Zn6InGa6 (Immm) / r²SCAN / field gradient Vzz (In): 7.08 ×10²¹ V/m² / field gradient's asymmetry (In): 0.15 / quadrupole coupling size (In): 132 MHz / highest NQR line (In): 22.0 MHz
Ra2SO (Imm2) / r²SCAN / volume: 30.1 Å³ per atom
rock salt-structured SrO(001)/Cd(0001) interface / r2SCAN+rVV10 (remark: this method failed a lab check: a work of adhesion's change between two substrates) / work of separation: 0.72 J/m² / work of adhesion (at most twice the metal's surface energy): 0.72 J/m² / contact angle: 55 degrees
LaIrPN (P4/nmm, No. 129) / r²SCAN / energy of formation: -1.29 eV per atom